- Ir6 Mg5 Zr1 (Cmmm, orthorhombic): r2SCAN hyperbolic bandwidth 0.00 eV, interband ε_2 averaged over 800–2500 nm 16
- Pt1 S4 Se3 Y8 (R-3m, rhombohedral): r2SCAN hyperbolic bandwidth 0.00 eV, interband ε_2 averaged over 800–2500 nm 29
- Pd1 Te2 (Cmc21, orthorhombic): r2SCAN+rVV10 hyperbolic bandwidth 0.00 eV, interband ε_2 averaged over 800–2500 nm 46
- In1 Ir2 Mg8 (C2/m, monoclinic): r2SCAN hyperbolic bandwidth 0.00 eV, interband ε_2 averaged over 800–2500 nm 49
- Ca1 Pd4 Sn2 Zn1 (R-3m, rhombohedral): r2SCAN hyperbolic bandwidth 0.00 eV, interband ε_2 averaged over 800–2500 nm 16
- Au1 Ga3 Y1 (I-4m2, tetragonal): r2SCAN hyperbolic bandwidth 0.11 eV, interband ε_2 averaged over 800–2500 nm 38
- Mg2Ag3Ga (Cmmm): r2SCAN hyperbolic bandwidth 0.00 eV, interband ε_2 averaged over 800–2500 nm 40
- CaPt2AlGe (P4/nmm): r2SCAN hyperbolic bandwidth 0.00 eV, interband ε_2 averaged over 800–2500 nm 38